Computed values

Compound  Space group  Functional  Result
KLiNb2O6  #146  r²SCAN+rVV10  volume of the conventional unit cell (hexagonal axes) 369.0 Å³; number of formula units Z 3
BaSbAsO6  #149  MACE-MPA-0 (machine-learned potential)  volume of the conventional unit cell 137.1 Å³; number of formula units Z 1